When the Tl recoil in InSb under −1% strain is calculated with PBEsol with the dimer method, the return barrier E$_b$ is 0.798 eV.